Simulation summary

monoclinic Cu3In2AlO6 (copper indium aluminum oxide) [C2/m] by SevenNet-0 (machine-learned potential) => unit cell volume (24 atoms) 310.2 Å³
D03 Fe3Ga [Fm-3m] by DFT-r2SCAN => unit cell volume 194.6 Å³, number of formula units Z 4
Zr2VCo2Cu [C2/m] by r²SCAN+rVV10 => unit cell volume 172.2 Å³, number of atoms in the cell 12
cubic Lu2Si2O7 [Fd-3m] by DFT-r2SCAN => unit cell volume (Z = 8) 865.0 Å³, volume per atom 9.830 Å³
monoclinic FeSr2SbO6 [C2/m] by r²SCAN+U => unit cell volume 249.6 Å³, number of atoms in the cell 20
orthorhombic ordered Rb0.6Li0.4I [Immm] by DFT-r2SCAN (remark: doubtful: the cell's symmetry or starting geometry may have kept it from a lower structure) => unit cell volume (20 atoms) 776.9 Å³
trigonal Tl2MoO6 (thallium molybdenum oxide) [P321] by DFT-r2SCAN => unit cell volume (27 atoms) 356.9 Å³
zinc blende AlAs by PET-MAD-S 1.6+D3(BJ) (machine-learned potential) => unit cell volume (Z = 4) 180.7 Å³, volume per atom 22.58 Å³
θ-Al2O3 [C2/m] by MACE-MPA-0 (machine-learned potential) => unit cell volume 193.1 Å³, number of formula units Z 4
hexagonal Pd2HgSb2 (palladium mercury antimonide) [P6_3/mmc] by r²SCAN+rVV10 => unit cell volume 215.5 Å³, number of formula units Z 2
trigonal ordered Ga0.25Al0.75N [P3m1] by DFT-PBEsol => unit cell volume 86.94 Å³, number of atoms in the cell 8
triclinic K3MnF6 (potassium manganese fluoride) [P-1] by PBE+U => unit cell volume 174.3 Å³, number of atoms in the cell 10
monoclinic Pt3Pd6TlCd2 intermetallic [C2/m] by DFT-r2SCAN => unit cell volume 388.1 Å³, number of formula units Z 2, volume per atom 16.17 Å³
rhombohedral InBiSe2 (indium bismuth selenide) [R3m] by PET-OMat-S (machine-learned potential) => unit cell volume (hexagonal axes, 12 atoms) 363.8 Å³
Heusler Rh2MnGe [Fm-3m] by DFT-r2SCAN => unit cell volume 220.0 Å³, number of atoms in the cell 16
hexagonal LaPdIn intermetallic [P-6m2] by DFT-r2SCAN => unit cell volume (Z = 1) 76.17 Å³
hexagonal LiAcSi (lithium actinium silicide) [P6_3/mmc] by DFT-r2SCAN => unit cell volume (6 atoms) 154.5 Å³
MoSi2C3 [P3m1] by rVV10 => unit cell volume 138.4 Å³, number of formula units Z 2
orthorhombic CaNiSe2 (calcium nickel selenide) [Cmcm] by HSEsol => unit cell volume (16 atoms) 358.1 Å³, volume per atom 22.38 Å³
orthorhombic La2PuO6 (lanthanum plutonium oxide) [Immm] by DFT-r2SCAN => unit cell volume 254.7 Å³, number of formula units Z 2
tetragonal MgYScPd3 intermetallic [I4/mmm] by WC => unit cell volume 434.6 Å³, number of formula units Z 4, volume per atom 18.11 Å³
orthorhombic YCo4Al intermetallic [Cccm] by DFT-r2SCAN => unit cell volume (24 atoms) 348.7 Å³
rhombohedral KHBr2 [R-3m] by DFT-PBEsol => unit cell volume (hexagonal axes) 430.4 Å³, number of formula units Z 3
tetragonal Ti2MoNbRu4 intermetallic [P4/mmm] by DFT-r2SCAN => unit cell volume (8 atoms) 118.9 Å³